| compound | symmetry | method | result |
|---|---|---|---|
| C12H15ClO3 | P-1 | r2SCAN+rVV10 | elastic tensor component C11 24.6 GPa; elastic tensor component C12 8.2 GPa; elastic tensor component C13 18.2 GPa; elastic tensor component C22 19.1 GPa; elastic tensor component C23 7.0 GPa; elastic tensor component C33 26.5 GPa |
| LaIrGe | I41md | r2SCAN, harmonic | upper limit of the r2SCAN phonon spectrum 247 cm-1; DFT (r2SCAN) frequency of the lowest-lying period-doubling lattice mode (imaginary taken as negative) 21 cm-1; high-to-low edge ratio of the lowest-lying vibrational band gap at the r2SCAN level (1 if no gap opens) 1.39; 1D u_rms(Ge) at 0 K (r2SCAN) 0.0409 angstrom; germanium phonon band centre ωav (r2SCAN) 179 cm-1; r²SCAN average force constant of germanium 154 N/m |